cubic HoAuSn (space group F4̄3m, #216), 197Au Mössbauer resonance by r2SCAN → Mössbauer quadrupole splitting of gold 0.00 mm/s
cubic YMgAu₂ (space group Fm3̄m, #225), 197Au Mössbauer resonance by r2SCAN → Mössbauer quadrupole splitting of gold 0.00 mm/s